Calculated properties

Compound  Space group  System  Method  Result
AuZnGe  F-43m  -  r²SCAN  volume-normalised absorption cross-section of a small spherical particle in water over 400–700 nm 12 μm²/μm³; volume-normalised absorption cross-section of a small spherical particle in water over 700–1350 nm 6.3 μm²/μm³
LaGeS3  P2_1/c  at 300 kelvin  r²SCAN  phonon frequency at 50% of cumulative κ_lat (grain size 100 nm) 40 cm^-1; phonon frequency at 90% of cumulative κ_lat (grain size 100 nm) 96 cm^-1
GdNi4As2  P4_2/mnm  -  r²SCAN  net spin moment 0.00 μB per atom
Sc2GeTe4  C2/m  -  r²SCAN+rVV10  modulus of rigidity (G) 25.0 GPa; elastic modulus (E) 62.8 GPa; negative ratio of transverse to axial strain 0.26; mass per unit volume 5.42 g/cc; modulus of hydrostatic compression 42.8 GPa; universal anisotropy index A^U 0.09